First-principles data

AlWNbTi(110) [P4mm], 6.9 Å thick by PBEsol+DMFT → electronic heat capacity coefficient γ 9.152 mJ/(mol K²)
Al₂Ni₆Sc₃ [Im3̄m] by r2SCAN → energy above hull 0.0 meV/atom, cohesive energy 4.88 eV/atom, states at Fermi level 0.56 per eV per atom, unenhanced Sommerfeld coefficient 14.4 mJ/(mol K²), density 5.73 g/cm³
Cu5Si3 [P21/m] by PET-MAD, harmonic, at constant volume, on a structure that the potential relaxed and DFT didn't → harmonic heat capacity at 298 K by a learned potential 180.8 J/(mol K)
Ag₅CsF₈ [C2/m] by r2SCAN → energy above hull 64 meV/atom, cohesive energy 3.04 eV/atom, states at Fermi level 0.22 per eV per atom, unenhanced Sommerfeld coefficient 7.4 mJ/(mol K²), density 5.95 g/cm³
Co₃Fe₅ [Im3̄m] by r2SCAN → vibrational entropy (50 K) 4.8 J/(mol K), vibrational entropy (100 K) 37.6 J/(mol K), vibrational entropy (200 K) 123.2 J/(mol K), vibrational entropy (298 K) 191.2 J/(mol K), vibrational entropy (600 K) 322.4 J/(mol K), vibrational entropy (1000 K) 422.4 J/(mol K)
Sr2LaPtO6 [P21/c] by r2SCAN → energy above hull 41 meV/atom, cohesive energy 5.42 eV/atom, states at Fermi level 0.36 per eV per atom, unenhanced Sommerfeld coefficient 8.5 mJ/(mol K²), density 6.79 g/cm³, formation energy with spin-orbit coupling -2.415 eV/atom
TcCrY₂Si₂C [Cm] by r2SCAN → energy above hull 12 meV/atom, cohesive energy 5.66 eV/atom, states at Fermi level 0.51 per eV per atom, unenhanced Sommerfeld coefficient 8.40 mJ/(mol K²), density 5.62 g/cm³
ZnPt₄Pd₅ [Pmmm] by r2SCAN → energy above hull 35 meV/atom, cohesive energy 4.61 eV/atom, states at Fermi level 1.37 per eV per atom, unenhanced Sommerfeld coefficient 32.3 mJ/(mol K²), density 15.36 g/cm³, formation energy with spin-orbit coupling -0.147 eV/atom